r²SCAN run on LaIr6Ge4 in P-6m2, hexagonal finished: shear modulus = 96.7 GPa, Young's modulus = 254 GPa, Poisson ratio = 0.31, density = 14.9 g/cm³, hydrostatic bulk modulus = 226 GPa, universal anisotropy index = 0.01
r²SCAN+rVV10 run on Ba2ScAlTe5 in Cmc2_1, orthorhombic finished: shear modulus = 17.4 GPa, Young's modulus = 44.6 GPa, Poisson ratio = 0.28, density = 5.29 g/cm³, hydrostatic bulk modulus = 32.8 GPa, universal anisotropy index = 1.1